PBEsol run on Sr2YTaO6 [P21/c], at 4 GPa (remark: doubtful) finished: hole mass (harmonic mean over directions) = 3.502 m_e
WC run on NbNiPd [Pmmn] (remark: doubtful: it includes the strain energy of another functional's geometry) finished: formation energy = -0.33 eV per atom
TM run on In2Se [P-3m1] finished: volume = 25.7 Å³ per atom
r²SCAN+rVV10 run on MnSeS [R3m], at 600 K finished: lattice thermal conductivity = 12 W/(m K), isotopically pure lattice thermal conductivity = 12 W/(m K), lattice thermal conductivity in 100 nm grains = 7.9 W/(m K), lattice thermal diffusivity = 5.7 mm²/s, isochoric heat capacity = 2.03 MJ/(m³ K), heat capacity weighted anharmonic linewidth percent of frequency = 1.1
r2SCAN run on La2RhIrB2N2 [P-4m2] finished: shear modulus = 77.4 GPa, Young's modulus = 204 GPa, Poisson ratio = 0.32, density = 9.14 g/cm³, hydrostatic bulk modulus = 183 GPa, universal anisotropy index = 0.33
r²SCAN+rVV10 with HSE06 band edges run on P42/mnm TiO2(110) on P42/nmc ZrO2(100) finished: valence offset (film less substrate) = 0.64 eV, conduction offset (film less substrate) = -1.68 eV
SevenNet-l3i5 (machine-learned potential) run on In2Ti2O7 [C2/m], -1% biaxial strain in the (001) plane finished: volume = 14.1 Å³ per atom
HSE06 + SOC run on NaAlSi3O8 [P-1], holes (remark: The holes are so heavy that they may hop rather than move in bands, which the calculation assumes) finished: highest power factor over relaxation time (300 K) = 8.8 ×10¹⁰ W/(m K² s), highest power factor over relaxation time (600 K) = 11 ×10¹⁰ W/(m K² s), highest power factor over relaxation time (900 K) = 10 ×10¹⁰ W/(m K² s)
HSE06 run on ordered ZnTe0.75Se0.25 [P-43m], Li substituting for Zn finished: transition level above valence band (0/-1) = 0.08 eV, transition level below conduction band (0/-1) = 2.00 eV
r2SCAN run on SrIn3 [P63/mmc] finished: rms displacement along one axis at 298 K (Sr) = 0.139 Å, rms displacement along one axis at 298 K (In) = 0.149 Å
r2SCAN run on ZrTi2As [Cmcm] finished: reflectance (450 nm) = 49 %, reflectance (550 nm) = 47 %, reflectance (633 nm) = 51 %, reflectance (650 nm) = 52 %
r2SCAN run on Li4Ca(BO3)2 [Pnnm] finished: highest polar longitudinal frequency = 1394 cm-1
r2SCAN run on V4SnGeN2 [P-6m2] finished: states at the Fermi level per eV per atom of its element (V 3d) = 1.13, states at the Fermi level per eV per atom of its element (Sn 5s) = 0.014, states at the Fermi level per eV per atom of its element (Sn 5p) = 0.18, states at the Fermi level per eV per atom of its element (Ge 4s) = 0.012, states at the Fermi level per eV per atom of its element (Ge 4p) = 0.18, states at the Fermi level per eV per atom of its element (N 2p) = 0.14
HSE06 run on Rb2TiWN4 [I-4] finished: electron effective mass = 0.55 electron masses
r2SCAN run on Gd5Y3O12(011) surface [I212121], top layer GdO3, then GdY, GdO3 and GdO2, from the bulk band edges finished: surface electron affinity = 0.66 eV
r2SCAN run on Cr8Mn [I4/mmm] finished: bulk modulus = 80 GPa